r2SCAN+SOC gives Co<sub>11</sub>Mn<sub>4</sub>Ge<sub>5</sub> (space group R-3m, no. 166) a spin magnetisation of 1.32 T.
r2SCAN predicts that La6RhIrPt2 (space group R3) has an elastic constant (C15) of 0.3 GPa.
r2SCAN+rVV10 predicts that C<sub>14</sub>H<sub>14</sub>N<sub>4</sub>S<sub>2</sub> (space group P2<sub>1</sub>/c, no. 14) has an electron density of states mass of 1.6 m_e, an effective density of conduction states at 300 K of 5e+19 per cm³, a distance to the next conduction band of 0.00 eV, a hole mass of 22 m_e, a hole density of states mass of 14 m_e and an effective density of valence states at 300 K of 1.3e+21 per cm³.
PBEsol predicts that Si<sub>4</sub>GeC<sub>3</sub> (space group P-43m, no. 215) (+1.6% (001) biaxial strain) has a density of states within about 0.2 eV of the Fermi level of 0.136 states/eV per atom, an energy relative to the unstrained cell of 5.711 meV/atom and a mean in-plane stress, positive in tension of 4.513 GPa.